DFT results

r2SCAN gives Ca3NiAl3Ge2 (space group P-62m) a reflectance (λ = 450 nm) of 47 %, a reflectance (λ = 550 nm) of 58 %, a reflectance (λ = 633 nm) of 54 % and a reflectance (λ = 650 nm) of 52 %.
r2SCAN gives Ca4CoSn8 (space group Pmm2) a minimum Co–Sn interatomic distance of 2.42 Å, a d$_{NN}$(Sn–Sn) of 2.95 Å and a minimum Ca–Sn interatomic distance of 3.24 Å.
r2SCAN+rVV10 gives amorphous Ti60Al40 oxide (remark: a learned potential made the glass) a mass density ρ$_m$ of 3.63 g/cm³.
r2SCAN+rVV10 gives beta-ZrNCl (absolute temperature 600 K) a lattice thermal conductivity κ$_L$ in the a direction of 9.6 W/m·K, a lattice thermal conductivity κ$_l$ in the b direction of 9.6 W/m·K and a κ$_{lat}$ (c axis) of 0.99 W/m·K.
r2SCAN+U+rVV10 gives K$_3$NaMn$_2$Cl$_9$ (space group No. 164) a Mn 3d partial density of states at the Fermi level per eV per Mn atom of 0.36 and a Cl 3p partial density of states at the Fermi level per eV per Cl atom of 0.14.
r2SCAN gives NiInZrS$_3$ (space group No. 2) a magnetization of 0.093 T and a spin polarisation at the Fermi level of -75 %.
PET-OMat-S (machine-learned potential) predicts that FeRuZn6 (space group Cmcm) (remark: not the ground state) has a heat of formation of -0.08 eV/atom.
r2SCAN predicts that Ba$_2$P$_2$TeO$_9$ (space group No. 2) has a high-frequency dielectric constant ε$_∞$ of 3.09, a lattice contribution to the static dielectric constant of 8.69, an index of refraction (n) of 1.76, a birefringence Δn of 0.114, a normal-incidence reflectance below the band gap of 0.076 and a high-frequency polarizability α$_∞$ of 21.1 Å³ per formula unit.
rev-vdW-DF2 gives SrGeH$_6$ (space group No. 225) a calculated minimum direct band gap of 1.723 eV.
r2SCAN predicts that Fe3Ni12Pt (space group P4/mmm) has a 3d orbital population per Fe atom (occupied states) of 6.6, a normalized first moment of the occupied Fe 3d projected density of states about E$_F$ of -3.73 eV, a 3d orbital population per Ni atom (occupied states) of 8.8, a normalized first moment of the occupied Ni 3d projected density of states about E$_F$ of -2.41 eV, a 5d orbital population per Pt atom (occupied states) of 9.1 and a normalized first moment of the occupied Pt 5d projected density of states about E$_F$ of -3.91 eV.
r2SCAN predicts that Sc8Mg (space group Fmmm) has a principal EFG component V$_{zz}$ at the Mg site of -0.23 ×10²¹ V/m², an EFG asymmetry (Mg) of 0.20, a Mg NQCC (absolute value) of 1.12 MHz and a highest Mg NQR frequency of 0.334 MHz.
r2SCAN+U gives MnHfTiO$_6$ (space group No. 102) an energy above the convex hull of 58 meV per atom, a crystallographic density D$_x$ of 6.48 g/cm³ and a heat of formation with spin-orbit effects included of -2.953 eV/atom.
r2SCAN+rVV10 predicts that C$_{16}$H$_{16}$Cl$_2$O$_2$Sn (space group No. 9) has a calculated minimum direct band gap with spin-orbit coupling of 4.29 eV.
r2SCAN+U+rVV10 gives NiW$_2$O$_7$ (space group No. 12) a heat of formation of -1.76 eV/atom.
r2SCAN+rVV10 predicts that Cs$_5$OBrCl$_2$ (space group No. 71) has a mean atomic volume of 40.4 Å³/atom.
r2SCAN predicts that NaNiH$_3$ (space group No. 221) (absolute temperature 600 K) has a median mean free path (MFP) of heat-conducting phonons of 12 nm, a median v$_g$ (heat carriers) of 3.3 km s⁻¹ and a median relaxation time τ of the heat carriers of 3.7 ps.